Computed values

Au₂Ca₃ [No. 148] by r²SCAN => nearest-neighbour bond length d(Ca–Au) 3.00 Å
La5Co2Ga [I4/mcm] by r²SCAN => G-modulus 10.7 GPa, tensile modulus 29.7 GPa, Poisson's ratio ν 0.38, mass per unit volume 6.84 g/cm³, hydrostatic bulk modulus 41.6 GPa, universal anisotropic index 0.19
SrCCl [C2/m] by r²SCAN => mh at 2° to the (100) plane normal 1.9 m_e, hole effective mass along the b axis 4.6 m_e
Bi₃AgZr₅ [No. 193] by r²SCAN => avg. Im ε_inter for λ from 800 to 2500 nm 36
Fe₃VSi₂(101̄3) [No. 164] by r²SCAN => specific surface energy 2.34 J/m^2
CuFeO(PO4) [Pnma] by r²SCAN+U => pressure coefficient of the band gap dE_g/dP 0.2 meV/GPa, theoretical volume deformation potential of the band gap aV -0.03 eV, theoretical V(∂Eg^dir/∂V) 0.03 eV, fractional change in magnetic moment per fractional change in volume 0.01, hydrostatic bulk modulus 146 GPa
Al₇Ag₂Y₃ [No. 166] by r²SCAN => G-modulus 63.0 GPa, tensile modulus 154 GPa, Poisson's ratio ν 0.22, mass per unit volume 4.80 g/cm³, hydrostatic bulk modulus 91.9 GPa, universal anisotropic index 0.03
LiIr₃ [No. 123] by SevenNet-l3i5 (machine-learned potential) (remark: without LO-TO splitting) => highest optical phonon frequency at Γ 447 cm⁻¹
CsLi3Ba3Pt3 [P4/nmm] by r²SCAN+rVV10 => formation enthalpy -0.51 eV per atom
Ac₂PbS₄ [No. 122] by r²SCAN+rVV10 => hole eff. mass (ab plane) 1.1 m_e, hole effective mass along c 5.1 m_e
Ni5Zn2Sb [I4/mmm] by r²SCAN => formation enthalpy -0.16 eV per atom
Sb₂AsS₂ [No. 12], 3d core orbital of antimony, reference: antimony, in space group 166 by r²SCAN => core-level binding energy referenced to the VBM 528.83 eV, core-level shift 0.63 eV, initial-state BE shift 0.05 eV, core-hole screening contribution to the binding energy shift 0.58 eV